Computed values

Compound  Symmetry  Functional  Calculated band gap [eV]
Na₅H₇S₄O₁₈  P-1  HSE06 hybrid DFT  7.39